Simulation summary

Calculations on V2WAl (P4_2/mmc, no. 131) with DFT (PBEsol) yield a spectral reflectance at 589 nm of 54.60 %, a refractive index at 589 nm of 3.648, an imaginary refractive index (589 nm) of 3.246, a refractive index at 193 nm of 1.214 and an imaginary refractive index (193 nm) of 2.018.